First-principles data

| Crystal | Symmetry | Method | Remark | Result |
|---|---|---|---|---|
| C1 Ge1 | #187 | GGA-PBEsol | - | conventional cell volume 21.94 Å³; number of formula units Z 1 |
| As1 Rb1 Te2 Y2 | #164 | r²SCAN+rVV10 | - | conventional cell volume (Z = 2) 384.1 Å³; volume per atom 32.01 Å³ |
| Al5 Ir1 Ta2 | #12 | HSE | - | conventional cell volume (Z = 2) 252.3 Å³ |
| Br3 In1 Mg1 | #62 | r²SCAN+rVV10 | - | conventional cell volume 562.4 Å³; number of formula units Z 4 |
| Al1 Ga3 N4 | #215 | r²SCAN | - | conventional cell volume (8 atoms) 89.40 Å³ |
| Ba3 O1 Se2 | #164 | r²SCAN | - | conventional cell volume (Z = 1) 184.3 Å³; volume per atom 30.71 Å³ |
| Cu1 In1 Pd3 | #15 | MACE-MPA-0 (machine-learned potential) | - | conventional cell volume 314.3 Å³; number of formula units Z 4 |
| Ba2 Sn1 Zn1 | #44 | GGA-PBEsol | - | conventional cell volume 255.5 Å³; number of formula units Z 2 |
| Hf2 S1 Se1 Te2 | #44 | HSE | - | conventional cell volume (12 atoms) 347.1 Å³ |
| Cs1 H8 Tc1 | #10 | r²SCAN | - | conventional cell volume (Z = 2) 246.0 Å³; volume per atom 12.30 Å³ |
| Al3 As4 Ga1 | #8 | MACE-MPA-0 (machine-learned potential) | - | conventional cell volume (16 atoms) 377.4 Å³; volume per atom 23.59 Å³ |
| C1 Zr2 | #162 | rSCAN | - | conventional cell volume 152.6 Å³; number of atoms in the cell 9 |
| A-site-ordered spinel CuGaCr4S8 | - | GGA-PBE | - | conventional cell volume (56 atoms) 992.7 Å³ |
| Al2 Cu1 Pd1 Zr2 | #12 | HISS | - | conventional cell volume (Z = 2) 201.1 Å³ |
| Hg2SeTe | R3m | r²SCAN | - | conventional cell volume (hexagonal axes) 390.0 Å³; number of formula units Z 3; volume per atom 32.50 Å³ |
| Ga2 Y1 | #63 | MACE-MPA-0 (machine-learned potential) | doubtful: it relaxed to a cell whose proportions differ from the given one's by over 8% | conventional cell volume (Z = 4) 257.4 Å³; volume per atom 21.45 Å³ |